| formula | functional | remark | valence band lineup (film measured from the substrate) [eV] | conduction band lineup (film measured from the substrate) [eV] |
|---|---|---|---|---|
| orthorhombic Sr₂Ge(100) on rhombohedral B(01-12) | r2SCAN+rVV10 with HSE06 band edges | - | 0.08 | -1.19 |
| rock-salt KI(100) on cubic SrTiO₃(100) | r2SCAN+rVV10 with HSE06 band edges | - | 1.20 | 2.57 |
| tetragonal SnO₂(100) on tetragonal SrO₂(001) | r2SCAN+rVV10 with HSE06 band edges | - | -2.39 | -4.24 |
| rock-salt MgO(100) on rhombohedral RbLuSe₂(0001) | r2SCAN+rVV10 with HSE06 band edges | - | -4.40 | -0.365 |
| Pm-3m LaAlO3(110) on Pnma CaSnO3(010) | r2SCAN+rVV10 with HSE06 band edges | - | 0.28 | 0.94 |
| rhombohedral CaCO₃(0001) on cubic Xe(111) | r2SCAN+rVV10 with HSE06 band edges | - | 0.81 | 0.97 |
| tetragonal ZnCN₂(110) on tetragonal CuAlS₂(101) | r2SCAN+rVV10 with HSE06 band edges | - | -1.75 | 0.0298 |
| zinc-blende BeTe(110) on tetragonal Ga₂AsP(100) [zincblende (110)] | HSE06 | not checked against measurements | 0.07 | 0.68 |